* SrPbCu2O2Te2 (P3m1): r2SCAN+rVV10 unit cell volume 176.0 Å³, number of formula units Z 1
* CdHg₂Te₆Zn₃ (Pmm2, orthorhombic): Stillinger-Weber (force field) unit cell volume (Z = 1) 371.7 Å³, volume per atom 30.97 Å³
* V4Pd2C3 (C2/m): DFT-LDA unit cell volume (108 atoms) 1142 Å³, volume per atom 10.57 Å³
* CuMnO₄Ti (Imma, orthorhombic): r2SCAN+U unit cell volume 304.9 Å³, number of atoms in the cell 28, volume per atom 10.89 Å³
* Al₂As₂BGaSb₂ (Cm, monoclinic): DFT (PBEsol) unit cell volume 366.1 Å³, number of atoms in the cell 16
* SSeSn₂Te₂ (P3m1, trigonal): r2SCAN+rVV10 unit cell volume 165.7 Å³, number of formula units Z 1
* InLiTe₂ (Pnnm, orthorhombic): DFT (r2SCAN) unit cell volume (Z = 2) 221.5 Å³
* AtBa₂HO (C2/m, monoclinic): r2SCAN+rVV10 unit cell volume (Z = 4) 578.6 Å³
* CdGeI4 (C2/m): BEEF-vdW unit cell volume 487.4 Å³, number of atoms in the cell 12
* bcc Fe (Im-3m): MEAM (force field) unit cell volume 23.48 Å³, number of atoms in the cell 2
* CrFeNi₃Pd (R3m, rhombohedral): PET-OMat-S (machine-learned potential) (remark: not the ground state) unit cell volume (hexagonal axes) 222.8 Å³, number of formula units Z 3
* Co₄FeY (P6̄m2, hexagonal): DFT (r2SCAN) unit cell volume (Z = 1) 84.06 Å³
* F₆NiV (R3̄, rhombohedral): DFT (r2SCAN) unit cell volume (hexagonal axes) 284.6 Å³, number of atoms in the cell 24
* ordered MgZn₀.₂₅Cd₀.₇₅Ga (P4̄3m, cubic): MS-PBEl unit cell volume 257.5 Å³, number of atoms in the cell 12
* B₂MnMo₂ (P4/mbm, tetragonal): MACE-MPA-0 (machine-learned potential) (remark: not the ground state) unit cell volume (Z = 2) 104.9 Å³
* CuGa₄S₈Zn (P1, triclinic): DFT (r2SCAN) unit cell volume (14 atoms) 291.1 Å³
* Na₂PdSe₂ (Cmc2₁, orthorhombic): DFT (r2SCAN) unit cell volume 449.6 Å³, number of atoms in the cell 20
* InZr₃ (P6₃/mmc, hexagonal): MS1 unit cell volume 178.6 Å³, number of atoms in the cell 8
* Ni₂Si (I4/mmm, tetragonal): MACE-MPA-0 (machine-learned potential) (remark: doubtful) unit cell volume (6 atoms) 75.77 Å³
* Ni₅Rh₆Ru (Cmmm, orthorhombic): DFT (r2SCAN) unit cell volume 302.4 Å³, number of atoms in the cell 24
* L12 AgAu₃: PBE+SOC unit cell volume 70.88 Å³, number of formula units Z 1
* MgSe₃Zn₂ (I4̄m2, tetragonal): DFT (r2SCAN) unit cell volume 286.2 Å³, number of atoms in the cell 12
* S₇Sb₂Zr₂ (C2/m, monoclinic): r2SCAN+rVV10 unit cell volume (Z = 2) 546.7 Å³
* Ce2ScLuO6 (P3m1): SevenNet-l3i5 (machine-learned potential) unit cell volume 140.0 Å³, number of atoms in the cell 10, volume per atom 14.00 Å³